DFT results

GGA-PBEsol run on AlFeLa2O6 in I4/m, tetragonal, (001)-plane biaxial strain: +1.5% (remark: not the ground state; doubtful: two programs disagree under PBEsol) finished: net moment = 0.5 μB/atom
r2SCAN meta-GGA run on Ge2NiY2 in C2/m, monoclinic finished: net moment = 0.1 μB/atom
r2SCAN+U+rVV10 run on Cu2O4S in I41/a, tetragonal finished: net moment = 0.0 μB/atom
r2SCAN+D4 run on Nb7Ta6Te26 in R-3c, rhombohedral finished: net moment = 0.0 μB/atom
r2SCAN meta-GGA run on L10 GaMn in P4/mmm, tetragonal finished: net moment = 0.0 μB/atom
r2SCAN+U run on Br6InNpTl in P42nm, tetragonal finished: net moment = 0.0 μB/atom
r2SCAN meta-GGA run on Au2Sr8Zn in C2/m, monoclinic finished: net moment = 0.0 μB/atom
r2SCAN meta-GGA run on CGe3Sn2V2 in Pmm2, orthorhombic (remark: doubtful: it relaxed to a cell whose proportions differ from the given one's by over 8%) finished: net moment = 0.5 μB/atom
r2SCAN meta-GGA run on FeRu2Ti in Fm-3m, cubic finished: net moment = 1.0 μB/atom
LDA+U run on MnNa2O4Rb in I-4, tetragonal, constrained to the RbNa2ReO4 lattice finished: net moment = 0.2 μB/atom
GGA-PBEsol run on Gd2NiZn3 in Pmm2, -0.75% uniaxial strain along [010] finished: net moment = 2.4 μB/atom
optPBE-vdW run on Co3PtPd in R3m finished: net moment = 1.2 μB/atom
r2SCAN meta-GGA run on GdO6SbSi in P312, trigonal (remark: the magnetic order is undecided) finished: net moment = 0.8 μB/atom
r2SCAN meta-GGA run on Y4Ni3Ge in Pmm2 finished: net moment = 0.0 μB/atom
r2SCAN meta-GGA run on Hf2MgSc8 in C2/m, monoclinic finished: net moment = 0.0 μB/atom
r2SCAN+rVV10 run on Ba3O3S4V2 in P63, hexagonal finished: net moment = 0.2 μB/atom
r2SCAN meta-GGA run on Fe8Hf3Nb in R3m, rhombohedral finished: net moment = 1.2 μB/atom
r2SCAN+rVV10 run on Pd3S in Cmcm, orthorhombic finished: net moment = 0.0 μB/atom
r2SCAN meta-GGA run on InNTi2 MAX phase finished: net moment = 0.0 μB/atom
r2SCAN+U+rVV10 run on CsMnSbCl6 in P312 finished: net moment = 0.6 μB/atom
r2SCAN meta-GGA run on Fe2Ru4TiV in P4/mmm, tetragonal finished: net moment = 1.1 μB/atom
r2SCAN meta-GGA run on Se4TiZr2 in C2/m, monoclinic finished: net moment = 0.0 μB/atom
r2SCAN meta-GGA run on CrLi4NbO12Te2 in P1, triclinic finished: net moment = 0.1 μB/atom
r2SCAN+rVV10 run on MnTe2 in P-3m1, trigonal finished: net moment = 1.0 μB/atom